First-principles data

[DFT-r2SCAN] triclinic Mo6NiTe8 [P1, triclinic]: DOS at the Fermi level (SOC included) = 0.23 per eV per atom
[DFT-r2SCAN] tetragonal MnTa2V [P4/mmm, tetragonal]: DOS at the Fermi level (SOC included) = 0.68 per eV per atom, atomisation energy per atom including spin-orbit effects = 5.79 eV/atom
[DFT-r2SCAN] tetragonal HfSSi [P4/nmm, tetragonal]: DOS at the Fermi level (SOC included) = 0.11 per eV per atom, atomisation energy per atom including spin-orbit effects = 5.79 eV/atom
[DFT-r2SCAN] orthorhombic Pd7Te4 [P21212, orthorhombic]: DOS at the Fermi level (SOC included) = 0.45 per eV per atom